DFT results

At the r2SCAN meta-GGA level, SnP2 in Cmmm, orthorhombic shows a theoretical band gap Eg of 0.00 eV.

According to r2SCAN0, BaGeS2O8 in R-3m, rhombohedral has a theoretical band gap Eg of 6.21 eV.